When post-perovskite magnesium metagermanate is calculated with r2SCAN, the d_max from Ge to its first coordination shell is 1.908 Å.